Calculated properties

sodium cadmium gold telluride NaCdAuTe$_2$ (space group No. 49) | r²SCAN shifted to the HSE06 gap with spin–orbit coupling | calculated absorption onset relative to the band gap 0.80 eV | photon energy hν at the 10 per micron onset of direct absorption 2.77 eV | absorption coefficient at 589 nm from direct transitions 0.15 per μm | photovoltaic efficiency limit of a 0.5 μm film from direct optical transitions 10.5 %